{"formula": "SrLaB12", "sg": "P4/mmm", "xc": "DFT (r2SCAN)", "lanthanum 5d occupation number per atom": 1.6, "DOS-weighted average of E − E_F over occupied La 5d states [eV]": -4.68, "lanthanum 4f occupation number per atom": 0.2, "DOS-weighted average of E − E_F over occupied La 4f states [eV]": -3.01, "boron 2p occupation number per atom": 2.5, "DOS-weighted average of E − E_F over occupied B 2p states [eV]": -5.43}
{"formula": "Ti2VW", "sg": "F-43m", "case": "(100) surface", "xc": "DFT (r2SCAN)", "surface energy [J/m²]": 2.25}
{"formula": "Heusler Co2FeSn", "sg": "Fm-3m", "xc": "DFT (r2SCAN)", "modulus of rigidity (G) [GPa]": 85.0, "tensile modulus [GPa]": 221, "Poisson's ratio σ": 0.30, "calculated density [g/cm³]": 9.17, "bulk modulus of elasticity [GPa]": 182, "universal anisotropy index (5G_V/G_R + K_V/K_R − 6)": 0.55}
{"formula": "In3TeSe2", "sg": "P6_3cm", "xc": "r²SCAN+rVV10", "theoretical electronic band gap [eV]": 0.60}
{"formula": "Cu3PS4", "sg": "P-43m", "xc": "DFT (r2SCAN)", "wavelength of the reflectance dip [nm]": 680, "R at the reflectance dip [%]": 26}
{"formula": "BaPd2Se4", "sg": "P2_1/m", "xc": "hybrid DFT (HSE06)", "theoretical electronic band gap [eV]": 1.12}
{"formula": "Ba3MnHf2O9", "sg": "P-3m1", "xc": "r²SCAN+U", "mean on-site force constant Φ_ii of Ba [N/m]": 123, "mean on-site force constant Φ_ii of Mn [N/m]": 369, "mean on-site force constant Φ_ii of Hf [N/m]": 354, "mean on-site force constant Φ_ii of O [N/m]": 171}
{"formula": "ZrPdAs", "sg": "Pmmn", "xc": "DFT (r2SCAN)", "first-neighbor distance r(Pd–As) [Å]": 2.49, "first-neighbor distance r(Zr–As) [Å]": 2.75}
{"formula": "Y2SnGe2", "sg": "P4/mbm", "xc": "DFT (r2SCAN)", "resistivity–mean free path product along the worst axis [×10⁻¹⁶ Ω m²]": 22.5}
{"formula": "FeVO4", "sg": "Cmcm", "case": "evaluated at temperature T = 300 K", "xc": "r²SCAN+U", "upper cut-off frequency enclosing 50% of the integrated spectral thermal conductivity κ(ω) for 100 nm grains [cm-1]": 105, "upper cut-off frequency enclosing 90% of the integrated spectral thermal conductivity κ(ω) for 100 nm grains [cm-1]": 298}
{"formula": "Al5Sb3Se3", "sg": "Pmm2", "xc": "hybrid DFT (HSE06)", "lattice constant a [Å]": 4.164, "lattice parameter b [Å]": 12.46, "lattice constant c [Å]": 6.031, "calculated density [g/cm³]": 3.910, "mean nearest-neighbor separation [Å]": 2.471}
{"formula": "CoAl2", "sg": "Fm-3m", "xc": "DFT (PBEsol)", "near-Fermi-level density of states (DOS, window half-width ≈ 0.4 eV) [states/eV per atom]": 0.595}